{"compound": "Ba4Ir3O10", "space_group": "Cmce", "method": "DFT (r2SCAN)", "nearest neighbours (Ir–O) [Å]": 1.97, "nearest neighbours (Ba–O) [Å]": 2.56}
{"compound": "SrIn2O4", "space_group": "Pnma", "system": "substitutional F impurity at the O site, 4c lattice site at (0.48, 0.25, 0.28) in reduced coordinates", "method": "hybrid DFT (HSE06)", "remark": "further charges may be stable", "transition level above valence band (+1/0) [eV]": 3.46, "transition level below conduction band (+1/0) [eV]": 0.02}